C8H9NO4S (space group P-1) | r2SCAN+rVV10 shifted to the HSE06 gap | refractive index at long wavelengths: 1.73 | electronic permittivity: 3.01 | refractive index at 589 nm: 1.78 | birefringence at long wavelengths: 0.357 | birefringence at 589 nm: 0.403 | Abbe number: 20
RbBa2Ni2F11 (rubidium barium nickel fluoride) (space group I4/mmm) | r2SCAN+U shifted to the HSE06 gap | refractive index at long wavelengths: 1.56 | electronic permittivity: 2.44 | refractive index at 589 nm: 1.59 | birefringence at long wavelengths: 0.071 | birefringence at 589 nm: 0.079 | Abbe number: 26
Rb2Pu3RuO12 (rubidium plutonium ruthenium oxide) (space group P2) | r2SCAN shifted to the HSE06 gap | refractive index at long wavelengths: 2.35 | electronic permittivity: 5.51 | refractive index at 589 nm: 2.64 | birefringence at long wavelengths: 0.137 | birefringence at 589 nm: 0.324 | onset of direct absorption at 1 per μm: 1.91 eV
SrIrO4 (strontium iridium oxide) (space group C2/c) | r2SCAN shifted to the HSE06 gap | refractive index at long wavelengths: 2.46 | electronic permittivity: 6.04 | refractive index at 589 nm: 3.39 | birefringence at long wavelengths: 0.268 | birefringence at 589 nm: 1.032 | onset of direct absorption at 1 per μm: 1.95 eV
BaMg(SeO4)2 (space group R-3) | r2SCAN shifted to the HSE06 gap | refractive index at long wavelengths: 1.73 | electronic permittivity: 3.01 | refractive index at 589 nm: 1.75 | birefringence at long wavelengths: 0.048 | birefringence at 589 nm: 0.051 | Abbe number: 57
C3H8N4O2S (space group P21/c) | r2SCAN+rVV10 shifted to the HSE06 gap | refractive index at long wavelengths: 1.72 | electronic permittivity: 2.96 | refractive index at 589 nm: 1.76 | birefringence at long wavelengths: 0.270 | birefringence at 589 nm: 0.305 | Abbe number: 25
C9H13N3O3 (space group P-1) | r2SCAN+rVV10 shifted to the HSE06 gap | refractive index at long wavelengths: 1.69 | electronic permittivity: 2.87 | refractive index at 589 nm: 1.73 | birefringence at long wavelengths: 0.271 | birefringence at 589 nm: 0.299 | Abbe number: 22
Sr4AsI5 (space group C2/m) | r2SCAN+rVV10 shifted to the HSE06 gap | refractive index at long wavelengths: 2.05 | electronic permittivity: 4.20 | refractive index at 589 nm: 2.17 | birefringence at long wavelengths: 0.019 | birefringence at 589 nm: 0.046 | onset of direct absorption at 1 per μm: 2.66 eV